Calculated properties

Task: estimate the GGA-PBEsol result for K₂Sr₃La₂O₇ [Immm, #71].
Answer: unit cell volume (Z = 2) 506.9 Å³

Task: estimate the MACE-MPA-0 (machine-learned potential) result for BiSbS₃ [R3m, #160].
Answer: unit cell volume (hexagonal axes) 373.2 Å³ and number of atoms in the cell 15

Task: estimate the r²SCAN result for Ti6CrGa5 [Immm].
Answer: unit cell volume 364.7 Å³ and number of atoms in the cell 24

Task: estimate the r²SCAN result for SrZn₂GeSi [I4mm, #107].
Answer: unit cell volume 196.0 Å³ and number of formula units Z 2

Task: estimate the r2SCAN+SOC result for pyrite-type palladium diselenide.
Answer: unit cell volume (12 atoms) 242.7 Å³

Q: What does r²SCAN give for BaSrYNbO₆ [F-43m, #216]?
A: The unit cell volume (40 atoms) is 593.6 Å³.

Q: What does r2SCAN+rVV10 give for Hg8Bi [I4/mmm]?
A: The unit cell volume (Z = 2) is 455.6 Å³.

Task: estimate the r²SCAN result for cesium octahydrotriborate [Cmcm, #63].
Answer: unit cell volume (Z = 4) 559.7 Å³

Q: What does r²SCAN give for SrNi₅As₃ [Cmcm, #63]?
A: The unit cell volume is 535.7 Å³ and the number of atoms in the cell is 36.

Q: What does GGA-PBEsol give for SrHfNb2O8 [C2/m]?
A: The unit cell volume is 398.4 Å³ and the number of atoms in the cell is 24.

Task: estimate the HSE result for Cd₂Nb₂S₇ [C2/m, #12].
Answer: unit cell volume (Z = 2) 597.3 Å³

Q: What does HISS give for beta-zinc pyrophosphate?
A: The unit cell volume (Z = 2) is 235.1 Å³.

Q: What does DFT-LDA give for 6H-lead iodide [P3m1, #156]?
A: The unit cell volume is 353.8 Å³ and the number of atoms in the cell is 9.

Q: What does HSE12 give for NiAu₂Sn₂ [P-6m2, #187]?
A: The unit cell volume (5 atoms) is 94.67 Å³.

Task: estimate the GGA-PBE result for Ba2SnTiO6 [P4/mmm].
Answer: unit cell volume 138.0 Å³ and number of formula units Z 1

Q: What does SevenNet-0 (machine-learned potential) give for LaScSb₂O₆ [R3m, #160]?
A: The unit cell volume (hexagonal axes) is 556.1 Å³ and the number of formula units Z is 3.